First-principles data

When RuFeSrGe₂ (I4̄m2) is calculated with r2SCAN, the Js is 0.30 T and the electron spin polarisation at εF is -16 %.

We ran r2SCAN+rVV10 with HSE06 band edges on a film of AlInP₂ (112) [P4̄m2] [zincblende (110)] on MoSe₂ (0001) [P6₃/mmc] and found that its ΔEv (film relative to the substrate) is -0.460 eV and its ΔEc (film relative to the substrate) is 0.326 eV.

We ran r2SCAN on Al₂Si₂O₇ (P1̄) and found that its calculated energy gap is 5.9 eV.

We ran r2SCAN+rVV10 on I41/amd GdVO4(110) on P41212 SiO2(001) and found that its minimum atom–atom distance between film and substrate is 1.66 Å and its interface dipole potential is -3.05 eV.

When hafnium disulphide (HfS₂) (R3̄m) is calculated with r2SCAN+rVV10, the relative change in cell parameter a (%) for a relative volume change of 1% is 0.12 and the percent c-axis strain at 1% volumetric strain is 0.77.

When SrPd5As3 (Cmcm) is calculated with r2SCAN, the DOS(EF) is 0.38 per eV per atom.

We ran r2SCAN+rVV10 on BiICl₂ (C2/m) and found that its E above hull is 24 meV/atom, its cohesive energy is 2.62 eV atom⁻¹, its mass density is 4.79 g/cc and its spin-orbit-corrected formation energy per atom is -0.871 eV atom⁻¹.

We ran PET-OMat-S (machine-learned potential) on ThCs₂I₆ (P3̄m1) and found that its E_f is -1.6 eV atom⁻¹.